Simulation summary

## Sr$_{3}$Pd$_{4}$Sn$_{4}$ [Immm]
r2SCAN results
E$_{form}$: -0.75 eV per atom

## Zr$_{3}$Bi [P6$_{3}$/mmc], no spin
r2SCAN results
E$_{form}$: -0.23 eV per atom

## Cd5S4Te [P3m1]
MACE-MPA-0 (machine-learned potential) results
E$_{form}$: -0.59 eV per atom

## Ir$_{5}$Sn$_{7}$ [I4mm]
r2SCAN results
E$_{form}$: -0.27 eV per atom

## KAgPb$_{2}$I$_{6}$ [R3]
r2SCAN+rVV10 results
E$_{form}$: -0.78 eV per atom

## La$_{2}$Ir$_{2}$Al [C2/c]
r2SCAN results
E$_{form}$: -0.88 eV per atom

## Ni4B3 [Pnma]
PET-OMATPES (a learned potential that was trained on r2SCAN), at its own relaxed structure and not DFT's results
E$_{form}$: -0.28 eV per atom
observed: formation enthalpy = -179.1 kJ/mol (orthorhombic, 298 K)

## Ba$_{8}$PtAu$_{3}$ [C222]
r2SCAN results
E$_{form}$: -0.61 eV per atom

## Ca2YPt [Amm2]
r2SCAN results
E$_{form}$: -0.62 eV per atom

## AlB$_{2}$AsPSb [Cm]
PBEsol results
E$_{form}$: 0.07 eV per atom

## Ag$_{3}$IBr$_{2}$ [Imm2]
r2SCAN+rVV10 results
E$_{form}$: -0.32 eV per atom

## LiSmGe [P$\bar{6}$2m]
r2SCAN results
E$_{form}$: -0.80 eV per atom

## NbSn2S4Se2 [P3m1]
LAK results
remark: doubtful: it includes the strain energy of another functional's geometry
E$_{form}$: -0.40 eV per atom

## FeTi$_{2}$Ga$_{2}$ [P4/mbm]
LDA results
remark: doubtful: it includes the strain energy of another functional's geometry
E$_{form}$: -0.37 eV per atom

## KMg$_{4}$As$_{3}$ [R$\bar{3}$m]
HSE06 results
E$_{form}$: -0.76 eV per atom

## Ga4PBi2Sb [R3m]
PBEsol results
E$_{form}$: -0.03 eV per atom

## Ti$_{2}$IrGe$_{2}$ [P4/mbm]
MS0 results
remark: doubtful: it includes the strain energy of another functional's geometry
E$_{form}$: -0.71 eV per atom

## Na$_{2}$Ti$_{2}$NbTe$_{5}$ [Pmm2]
r2SCAN results
E$_{form}$: -0.84 eV per atom

## Th2Hg3Sn3 [Pmmm]
r2SCAN results
E$_{form}$: -0.40 eV per atom

## Ca$_{2}$Pd$_{4}$Si$_{3}$ [Cmce]
r2SCAN results
E$_{form}$: -0.76 eV per atom

## Ni$_{3}$(PO$_{4}$)$_{2}$·8H$_{2}$O [C2/m]
r2SCAN+U+rVV10 results
E$_{form}$: -1.43 eV per atom

## Ga$_{3}$Al$_{5}$N$_{7}$As [P3m1]
HSE06 results
remark: doubtful: it includes the strain energy of another functional's geometry
E$_{form}$: -0.93 eV per atom

## MgRu$_{5}$ [Cmcm]
r2SCAN results
E$_{form}$: 0.05 eV per atom

## BaCuAl [Pnma]
r2SCAN results
E$_{form}$: -0.16 eV per atom

## Li2NdPmSe4 [P2/m]
r2SCAN results
E$_{form}$: -1.93 eV per atom

## ZnIn$_{6}$Sb$_{2}$ [P$\bar{6}$2m]
r2SCAN+rVV10 results
E$_{form}$: 0.03 eV per atom

## Na$_{4}$Cr$_{3}$UO$_{14}$ [P$\bar{1}$]
r2SCAN+rVV10 results
E$_{form}$: -2.26 eV per atom

## Sr3Ni2Ga3 [Cmcm]
r2SCAN results
E$_{form}$: -0.36 eV per atom

## AuAgGe$_{4}$P$_{4}$ [P2/c]
r2SCAN results
E$_{form}$: 0.19 eV per atom

## Ga$_{2}$SbOCl$_{7}$ [P2$_{1}$/m]
r2SCAN+rVV10 results
E$_{form}$: -1.39 eV per atom

## Ag$_{2}$TiNbS$_{4}$ [P2$_{1}$/m]
r2SCAN+rVV10 results
E$_{form}$: -0.96 eV per atom

## Rb$_{7}$RhO$_{6}$ [Ibam]
r2SCAN results
E$_{form}$: -1.16 eV per atom